Calculated properties

Crystal  Symmetry  System  Theory  Result  lab value
orthorhombic tridymite (silicon(IV) oxide)  C222₁, no. 20  -  HSE06+BSE  binding energy E_bind of the lowest momentum-direct exciton 1.332 eV; index of refraction n at a wavelength of 589 nm accounting for electron-hole attraction 1.527  SiO2 (quartz, P3121): refractive index = 1.544 (optical frequencies); SiO2 (α-quartz, P3121): exciton binding energy = 0.6 eV (single crystal, approximate, absorption edge minus first exciton peak)
trigonal Li₂SrS₂  P3̄m1, no. 164  -  G0W0+BSE  binding energy E_bind of the lowest momentum-direct exciton 0.671 eV; lowest dipole-allowed exciton energy 5.090 eV; index of refraction n at a wavelength of 589 nm accounting for electron-hole attraction 2.126  -
trigonal RbPbIrH₆  P3m1, no. 156  on the lattice of CsPbIrH6  HSE06+BSE  binding energy E_bind of the lowest momentum-direct exciton 0.647 eV; lowest dipole-allowed exciton energy 2.641 eV  -
rhombohedral Ag₃GeF₇  R3m, no. 160  -  HSE06+BSE  binding energy E_bind of the lowest momentum-direct exciton 0.981 eV  -
trigonal KMgBiF₆  P312, no. 149  at 3 GPa  HSE06+BSE  binding energy E_bind of the lowest momentum-direct exciton 1.905 eV; lowest dipole-allowed exciton energy 4.040 eV; index of refraction n at a wavelength of 589 nm accounting for electron-hole attraction 1.637  -
LiTcO4  Cmcm  -  HSE06+BSE  binding energy E_bind of the lowest momentum-direct exciton 2.857 eV; lowest dipole-allowed exciton energy 3.455 eV; strong optical absorption onset E_onset at 10 μm⁻¹ 3.424 eV  -
Na3LiO4  Amm2  -  HSE06+BSE  binding energy E_bind of the lowest momentum-direct exciton 3.635 eV; lowest dipole-allowed exciton energy 3.076 eV  -
Cs2TaOBrF4  I4mm  -  HSE06+BSE  binding energy E_bind of the lowest momentum-direct exciton 2.469 eV; lowest dipole-allowed exciton energy 4.305 eV; index of refraction n at a wavelength of 589 nm accounting for electron-hole attraction 1.629  -
wolframite indium orthoniobate  -  +0.5% uniaxial strain along [010]  G0W0+BSE  binding energy E_bind of the lowest momentum-direct exciton 0.540 eV; lowest dipole-allowed exciton energy 4.867 eV; reflectance R at λ = 589 nm 15.13 %; n(589 nm) 2.273  -
tetragonal beryllium monoxide  P4₂/mnm, no. 136  -  HSE06+BSE  binding energy E_bind of the lowest momentum-direct exciton 0.749 eV; lowest dipole-allowed exciton energy 8.503 eV; index of refraction n at a wavelength of 589 nm accounting for electron-hole attraction 1.741  BeO (hexagonal, P63mc): refractive index = 1.719 (293 K); BeO (wurtzite, P63mc): exciton binding energy = 175 meV
Cs2SiCl4Br2  I4/mmm  -  HSE06+BSE  binding energy E_bind of the lowest momentum-direct exciton 1.569 eV; lowest dipole-allowed exciton energy 3.277 eV  -
orthorhombic CH₄N₂O  P2₁2₁2, no. 18  -  HSE06+BSE  binding energy E_bind of the lowest momentum-direct exciton 2.934 eV; lowest dipole-allowed exciton energy 5.044 eV; index of refraction n at a wavelength of 589 nm accounting for electron-hole attraction 1.706  -